DFT results

We ran r²SCAN on CaP6N12H4 (Cmce) and found that its F_vib including zero-point energy at 50 K is 148 meV/atom, its F_vib including zero-point energy at 100 K is 147 meV/atom, its F_vib including zero-point energy at 200 K is 144 meV/atom, its F_vib including zero-point energy at 298 K is 136 meV/atom, its F_vib including zero-point energy at 600 K is 86 meV/atom and its F_vib including zero-point energy at 1000 K is -25 meV/atom. We ran r²SCAN+U on AgFe(CO3)2 (R-3) and found that its F_vib including zero-point energy at 50 K is 100 meV/atom, its F_vib including zero-point energy at 100 K is 99 meV/atom, its F_vib including zero-point energy at 200 K is 89 meV/atom, its F_vib including zero-point energy at 298 K is 74 meV/atom, its F_vib including zero-point energy at 600 K is -4 meV/atom and its F_vib including zero-point energy at 1000 K is -157 meV/atom. We ran r²SCAN+rVV10 on Ba3SiS5 (Pnma) and found that its F_vib including zero-point energy at 50 K is 35 meV/atom, its F_vib including zero-point energy at 100 K is 31 meV/atom, its F_vib including zero-point energy at 200 K is 11 meV/atom, its F_vib including zero-point energy at 298 K is -20 meV/atom, its F_vib including zero-point energy at 600 K is -155 meV/atom and its F_vib including zero-point energy at 1000 K is -393 meV/atom. When lanthanum oxide (LaO) (Fddd) is calculated with r²SCAN+rVV10, the F_vib including zero-point energy at 50 K is 41 meV/atom, the F_vib including zero-point energy at 100 K is 37 meV/atom, the F_vib including zero-point energy at 200 K is 21 meV/atom, the F_vib including zero-point energy at 298 K is -5 meV/atom, the F_vib including zero-point energy at 600 K is -126 meV/atom and the F_vib including zero-point energy at 1000 K is -345 meV/atom. We ran r²SCAN on La2O2(CN2) (P-3m1) and found that its F_vib including zero-point energy at 50 K is 77 meV/atom, its F_vib including zero-point energy at 100 K is 75 meV/atom, its F_vib including zero-point energy at 200 K is 64 meV/atom, its F_vib including zero-point energy at 298 K is 46 meV/atom, its F_vib including zero-point energy at 600 K is -47 meV/atom and its F_vib including zero-point energy at 1000 K is -224 meV/atom. When wurtzite CdO (P6_3mc) is calculated with r²SCAN, the F_vib including zero-point energy at 50 K is 46 meV/atom, the F_vib including zero-point energy at 100 K is 42 meV/atom, the F_vib including zero-point energy at 200 K is 25 meV/atom, the F_vib including zero-point energy at 298 K is -1 meV/atom, the F_vib including zero-point energy at 600 K is -121 meV/atom and the F_vib including zero-point energy at 1000 K is -336 meV/atom. When silver tin chloride (Ag2SnCl6) (R-3) is calculated with r²SCAN+rVV10, the F_vib including zero-point energy at 50 K is 26 meV/atom, the F_vib including zero-point energy at 100 K is 20 meV/atom, the F_vib including zero-point energy at 200 K is -5 meV/atom, the F_vib including zero-point energy at 298 K is -41 meV/atom, the F_vib including zero-point energy at 600 K is -194 meV/atom and the F_vib including zero-point energy at 1000 K is -457 meV/atom. We ran r²SCAN on AgCu2SiF8 (P-1) and found that its F_vib including zero-point energy at 50 K is 54 meV/atom, its F_vib including zero-point energy at 100 K is 50 meV/atom, its F_vib including zero-point energy at 200 K is 35 meV/atom, its F_vib including zero-point energy at 298 K is 12 meV/atom, its F_vib including zero-point energy at 600 K is -98 meV/atom and its F_vib including zero-point energy at 1000 K is -300 meV/atom. We ran r²SCAN+rVV10 on cesium copper bromide (Cs2CuBr4) (Pnma) and found that its F_vib including zero-point energy at 50 K is 13 meV/atom, its F_vib including zero-point energy at 100 K is 2 meV/atom, its F_vib including zero-point energy at 200 K is -36 meV/atom, its F_vib including zero-point energy at 298 K is -86 meV/atom, its F_vib including zero-point energy at 600 K is -282 meV/atom and its F_vib including zero-point energy at 1000 K is -602 meV/atom. We ran r²SCAN on ordered Hf0.75Zr0.25O2 (P1) and found that its F_vib including zero-point energy at 50 K is 68 meV/atom, its F_vib including zero-point energy at 100 K is 67 meV/atom, its F_vib including zero-point energy at 200 K is 59 meV/atom, its F_vib including zero-point energy at 298 K is 44 meV/atom, its F_vib including zero-point energy at 600 K is -39 meV/atom and its F_vib including zero-point energy at 1000 K is -204 meV/atom. When BaAsF (Cmcm) is calculated with r²SCAN+rVV10, the F_vib including zero-point energy at 50 K is 27 meV/atom, the F_vib including zero-point energy at 100 K is 22 meV/atom, the F_vib including zero-point energy at 200 K is -1 meV/atom, the F_vib including zero-point energy at 298 K is -35 meV/atom, the F_vib including zero-point energy at 600 K is -182 meV/atom and the F_vib including zero-point energy at 1000 K is -436 meV/atom. We ran r²SCAN on the Y-Ni-Sn compound YNiSn (Pnma) and found that its F_vib including zero-point energy at 50 K is 25 meV/atom, its F_vib including zero-point energy at 100 K is 20 meV/atom, its F_vib including zero-point energy at 200 K is -2 meV/atom, its F_vib including zero-point energy at 298 K is -35 meV/atom, its F_vib including zero-point energy at 600 K is -182 meV/atom and its F_vib including zero-point energy at 1000 K is -436 meV/atom. We ran r²SCAN on calcium oxide (CaO) (P6_3/mmc) and found that its F_vib including zero-point energy at 50 K is 55 meV/atom, its F_vib including zero-point energy at 100 K is 54 meV/atom, its F_vib including zero-point energy at 200 K is 46 meV/atom, its F_vib including zero-point energy at 298 K is 29 meV/atom, its F_vib including zero-point energy at 600 K is -60 meV/atom and its F_vib including zero-point energy at 1000 K is -236 meV/atom. When NiV2O6 (C2/c) is calculated with r²SCAN+U, the F_vib including zero-point energy at 50 K is 75 meV/atom, the F_vib including zero-point energy at 100 K is 73 meV/atom, the F_vib including zero-point energy at 200 K is 64 meV/atom, the F_vib including zero-point energy at 298 K is 47 meV/atom, the F_vib including zero-point energy at 600 K is -38 meV/atom and the F_vib including zero-point energy at 1000 K is -205 meV/atom. When lithium holmium tungsten oxide (LiHoW2O8) (P2/c) is calculated with r²SCAN, the F_vib including zero-point energy at 50 K is 71 meV/atom, the F_vib including zero-point energy at 100 K is 69 meV/atom, the F_vib including zero-point energy at 200 K is 59 meV/atom, the F_vib including zero-point energy at 298 K is 41 meV/atom, the F_vib including zero-point energy at 600 K is -47 meV/atom and the F_vib including zero-point energy at 1000 K is -218 meV/atom. When europium ruthenium arsenide (EuRu2As2) (I4/mmm) is calculated with r²SCAN, the F_vib including zero-point energy at 50 K is 30 meV/atom, the F_vib including zero-point energy at 100 K is 26 meV/atom, the F_vib including zero-point energy at 200 K is 5 meV/atom, the F_vib including zero-point energy at 298 K is -26 meV/atom, the F_vib including zero-point energy at 600 K is -164 meV/atom and the F_vib including zero-point energy at 1000 K is -407 meV/atom.